r²SCAN+rVV10 shifted to the HSE06 gap run on SrPuO2(TeO3)2 (C2/m, No. 12) finished: onset of direct absorption at 1 per μm = 3.02 eV, computed onset above band gap = 0.05 eV, onset of direct absorption at 10 per μm = 4.01 eV, direct absorption at 589 nm = 0.00 per μm, efficiency of an ideal solar cell 0.5 μm thick by direct absorption = 3.5 %
r²SCAN run on Ta2VAu2 (I4/mmm) finished: shear modulus = 54.8 GPa, Young's modulus = 151 GPa, Poisson ratio = 0.38, density = 16.1 g/cm³, hydrostatic bulk modulus = 206 GPa, universal anisotropy index = 0.79
r²SCAN run on AlGaTe5 (I-4, No. 82) finished: hole mass (harmonic mean over directions) = 0.460 m_e, highest zone-centre vibration of the computed cell = 325.7 cm⁻¹, energy of mixing from Ga2Te5 and Al2Te5 in the I4/m structure = 1.297 meV/atom
r²SCAN-L run on Al2PAs (R-3m) finished: density of states within about 0.2 eV of the Fermi level = 0.303 states/eV per atom
r²SCAN+U+rVV10 run on KCuCoBr5 (C2/c, No. 15) finished: volume = 28.5 Å³ per atom
r²SCAN run on NaSr2WO6 (P2_1/c, No. 14) finished: field gradient Vzz (Na) = -0.49 ×10²¹ V/m², field gradient's asymmetry (Na) = 0.97, quadrupole coupling size (Na) = 1.24 MHz, highest NQR line (Na) = 0.712 MHz, field gradient Vzz (Sr) = -3.55 ×10²¹ V/m², field gradient's asymmetry (Sr) = 0.18
GGA-PBEsol run on PdSn2 (Fm-3m, No. 225), +3% uniaxial deformation along [001] finished: lowest optical phonon at the zone centre (negative if imaginary) = 117.2 cm⁻¹
r²SCAN run on MgHfIrPt (F-43m, No. 216), 193Ir Mössbauer spectrum finished: isomer shift against Ir metal (Ir) = 1.14 mm/s, quadrupole splitting (Ir) = 0.00 mm/s
r²SCAN run on CuAuAl2S4 (I-42m, No. 121) finished: vibrational free energy (50 K) = 42 meV/atom, vibrational free energy (100 K) = 37 meV/atom, vibrational free energy (200 K) = 17 meV/atom, vibrational free energy (298 K) = -11 meV/atom, vibrational free energy (600 K) = -139 meV/atom, vibrational free energy (1000 K) = -367 meV/atom
r²SCAN run on Ca3In2P4 (Pnnm) finished: electron mass (along c) = 0.17 m_e, electron mass (along a) = 1.6 m_e, electron mass (along b) = 1.6 m_e
r²SCAN+rVV10 run on RbK3Pt2As2 (Pm) finished: field gradient Vzz (Rb) = -4.81 ×10²¹ V/m², field gradient's asymmetry (Rb) = 0.29, quadrupole coupling size (Rb) = 15.5 MHz, highest NQR line (Rb) = 7.86 MHz
r²SCAN with HSE06 band edges run on BaMg(CO3)2 (R-3, No. 148), K replacing Ba (KBa) (remark: further charges may be stable) finished: transition level above valence band (0/-1) = 1.42 eV, transition level below conduction band (0/-1) = 4.83 eV